Calculated properties

1. Ca2ZnGa7 in P-4m2: r²SCAN unscreened intraband plasma energy 5.13 eV, minimum Drude plasma frequency over polarization directions 2.59 eV, lowest volume plasmon energy Ep 13.34 eV, solar absorptance of an opaque sample 39 %, luminous transmittance of a 10 nm thick film 13 %, hyperbolic window width 0.27 eV
2. LaNi5P3 in Cmcm: r²SCAN unscreened intraband plasma energy 2.64 eV, minimum Drude plasma frequency over polarization directions 2.33 eV, lowest volume plasmon energy Ep 16.61 eV, solar absorptance of an opaque sample 47 %, luminous transmittance of a 10 nm thick film 30 %, hyperbolic window width 0.00 eV
3. CaRh3Ga2 in P6/mmm: r²SCAN unscreened intraband plasma energy 5.32 eV, minimum Drude plasma frequency over polarization directions 3.49 eV, lowest volume plasmon energy Ep 12.02 eV, Q_LSP (−ε′/ε″) at 633 nm 0.59, solar absorptance of an opaque sample 34 %, luminous transmittance of a 10 nm thick film 31 %
4. Mg2TiRh5B2 in P4/mbm: r²SCAN unscreened intraband plasma energy 3.51 eV, minimum Drude plasma frequency over polarization directions 2.91 eV, lowest volume plasmon energy Ep 16.68 eV, solar absorptance of an opaque sample 46 %, luminous transmittance of a 10 nm thick film 23 %, hyperbolic window width 0.00 eV
5. ZrCuAuAl in P63mc: r²SCAN unscreened intraband plasma energy 3.40 eV, minimum Drude plasma frequency over polarization directions 2.89 eV, lowest volume plasmon energy Ep 14.04 eV, solar absorptance of an opaque sample 49 %, luminous transmittance of a 10 nm thick film 20 %, hyperbolic window width 0.00 eV
6. V2Mn3Ga3 in Immm: r²SCAN unscreened intraband plasma energy 2.62 eV, minimum Drude plasma frequency over polarization directions 1.00 eV, lowest volume plasmon energy Ep 17.23 eV, solar absorptance of an opaque sample 46 %, luminous transmittance of a 10 nm thick film 17 %, hyperbolic window width 0.00 eV
7. Ba2Pd4ZnGe3 in P-4m2: r²SCAN unscreened intraband plasma energy 4.17 eV, minimum Drude plasma frequency over polarization directions 3.13 eV, lowest volume plasmon energy Ep 11.98 eV, Q_LSP (−ε′/ε″) at 633 nm 0.53, solar absorptance of an opaque sample 38 %, luminous transmittance of a 10 nm thick film 41 %
8. Fe3Ni4Al in I4/mmm: r²SCAN unscreened intraband plasma energy 6.10 eV, lowest volume plasmon energy Ep 12.92 eV, Q_LSP (−ε′/ε″) at 633 nm 0.03, solar absorptance of an opaque sample 36 %, luminous transmittance of a 10 nm thick film 19 %, hyperbolic window width 0.00 eV